Task: estimate the DFT (r2SCAN) result for K$_{2}$Ti(BO$_{3}$)$_{2}$ (space group #166).
Answer: cell volume per atom 12 A^3/atom

Q: What does DFT (r2SCAN) give for Mo$_{2}$Mn$_{4}$Ga$_{3}$C$_{3}$ (space group #15)?
A: The average partial charge on molybdenum by Bader partitioning is 0.98 e, the average partial charge on manganese by Bader partitioning is 0.85 e, the average partial charge on gallium by Bader partitioning is -0.33 e and the average partial charge on carbon by Bader partitioning is -1.45 e.